Al4Cu3Ni in P4/mmm, no. 123 | DFT (r2SCAN) | unscreened plasma energy of free electrons 6.20 eV | least unscreened plasma energy over polarisations 5.63 eV | lowest plasmon 16.69 eV | plasmonic quality −ε1/ε2 at 633 nm 0.32 | sunlight absorbed by an opaque piece 31 % | daylight through a 10 nm film 14 %
Rb2ThCl6 in P21/c | r2SCAN+rVV10 | mean Bader basin volume (Rb) 28.1 Å³ | mean Bader basin volume (Th) 19.8 Å³ | mean Bader basin volume (Cl) 36.1 Å³
Ni8Pt in I4/mmm, no. 139 | DFT (r2SCAN) | lattice constant a 7.522 Å | lattice constant c 3.546 Å | density 11.00 g/cm³ | mean distance to the nearest neighbour 2.447 Å | shortest distance between two atoms 2.435 Å
CuFeO6Sr2 in Fm-3m, no. 225 | r2SCAN+U | volume 11.3 Å³/atom
In3IrNb12 in Pmmm, no. 47 | DFT (r2SCAN) | states at the Fermi level per eV per atom of its element (Nb 4d) 1.05 | states at the Fermi level per eV per atom of its element (Ir 5d) 0.30 | states at the Fermi level per eV per atom of its element (In 5s) 0.031 | states at the Fermi level per eV per atom of its element (In 5p) 0.25
Mo2Nb2CN3 in Pmm2 | DFT-PBEsol | lowest optical phonon at the zone centre (negative if imaginary) 151.1 cm⁻¹ | electron-phonon coupling constant λ 0.212 | electrons' mean free path at 300 K 12.66 nm
CaP4Sr2 in Fdd2, no. 43, hole carriers | HSE06 + spin-orbit coupling | Seebeck coefficient at 600 K (doping 1e+18 per cm³) 727 μV/K | Seebeck coefficient at 600 K (doping 1e+19 per cm³) 529 μV/K | Seebeck coefficient at 600 K (doping 1e+20 per cm³) 330 μV/K | Seebeck coefficient at 600 K (doping 1e+21 per cm³) 135 μV/K
Br6Rb2Se in Fm-3m, no. 225 | r2SCAN+rVV10 | energy above hull 0.0 meV/atom | cohesive energy 2.53 eV/atom | density 4.23 g/cm³
NaCr(SO4)2 in C2/m | r2SCAN+U | energy above hull 0.0 meV/atom | density 3.07 g/cm³
GaAl3N4 in I-42m, neutral Al-on-Ga antisite, 40-atom cell, from the pure elements | MACE-MPA-0+D3(BJ) (machine-learned potential) | defect formation energy -1.82 eV
AsPaTe in I4/mmm, no. 139 | r2SCAN+rVV10 | energy of formation -1.06 eV/atom
MgSnN2 in Pna21 | DFT (r2SCAN) | electron mass (along c) 0.18 m_e | electron mass (along a) 0.20 m_e | electron mass (along b) 0.20 m_e
GeRu6Ta5 in Immm, no. 71, 99Ru Mössbauer spectroscopy | DFT (r2SCAN) | mean isomer shift against Ru metal -0.12 mm/s
Ba2YMn2F11 in P32 | r2SCAN+U | energy of formation -3.77 eV/atom
β-Al1.25Ga0.75O3/β-AlGaO3 on β-Al1.25Ga0.75O3(−201) | a dielectric-dependent hybrid + spin-orbit coupling | electron barrier from the first layer into the second -0.219 eV | calculated first layer's gap 6.70 eV | calculated second layer's gap 6.39 eV
SeTeTi in P63mc, no. 186 | r2SCAN+D3(BJ) | lowest optical phonon at the zone centre (negative if imaginary) 16.79 cm⁻¹
O12Pb4TiZr3 in Pm, no. 6 | r2SCANh | electronic permittivity 5.32 | lowest optical vibration at Γ 30 cm⁻¹ | highest vibration at Γ, with the longitudinal shift 785 cm⁻¹
CeRb2SrTe4 in P2/m, no. 10 | hybrid DFT (HSE06) | calculated band gap 1.15 eV
Cu3Fe4NdO12 in Im-3, no. 204 | hybrid DFT (HSE06) (remark: 4f levels left out) | calculated band gap 2.11 eV
Pm-3m KTaO3(110) on Pm-3m SrTiO3(110), fit 2 | r2SCAN+rVV10 | work of separation 3.08 J/m² | shortest distance across 1.97 Å | interface dipole -0.0422 eV
GaO8V3 in Cm, no. 8, spins antiparallel between neighbouring (010) planes | hybrid DFT (HSE06) | largest spin moment on one atom 0.995 μB
MnSe4Y2 in Fd-3m, no. 227 | r2SCAN+rVV10 and PBEsol+U | strongest infrared line 156 cm-1 | strongest infrared line's intensity 1188 km/mol | total infrared intensity 2148 km/mol | highest polar longitudinal frequency 249 cm-1
Co2SiZn in P4/mmm, no. 123, (103) surface, spin polarisation off | DFT-PBEsol | surface energy 2.16 J/m2
Sr2ZrIrO6 in C2/m, at 6 GPa | DFT (LDA) | density of states within about 0.2 eV of the Fermi level 0.537 states/eV per atom | largest spin moment on one atom 0.001 μB
FeGaNd3S7 in P63, no. 173 | DFT (r2SCAN) | mean spins with what they induce (Fe) 3.89 μB
Pd8Ge2Bi in C2/m | DFT (r2SCAN) | colour CIELAB (L*) 79 | colour CIELAB (a*) 0.00 | colour CIELAB (b*) 4 | colour CIELAB (C*) 4
Ca2GeO6Si in Pmc21, no. 26 | DFT (r2SCAN) | lowest optical phonon at the zone centre (negative if imaginary) 53.13 cm⁻¹ | mean electronic relative permittivity 3.029 | long-wavelength refractive index (mean over directions) 1.740
CrGaMn2O6 in P1, no. 1 | r2SCAN+U | electron density of states mass 6.3 m_e | effective density of conduction states at 300 K 4e+20 per cm³ | distance to the next conduction band of its spin 0.15 eV | hole mass 6.5 m_e | hole density of states mass 12 m_e | effective density of valence states at 300 K 1e+21 per cm³
C17H15ClN2O5 in P-1, no. 2 | hybrid DFT (HSE06) | calculated least direct gap 2.79 eV | calculated band gap with spin-orbit coupling 2.79 eV
AuGaTe4Zn2 in I-42m, no. 121 | r2SCAN+rVV10 | energy above hull 32 meV/atom | cohesive energy 2.90 eV/atom | density 6.55 g/cm³ | formation energy with spin-orbit coupling -0.363 eV/atom
Cd2K2S4Sr in C2/m, no. 12 | DFT (r2SCAN) | r2SCAN gap without the coupling 2.07 eV
RbCuCl3 in C2/c | r2SCAN+U+rVV10 | energy above hull 0.0 meV/atom | density 3.44 g/cm³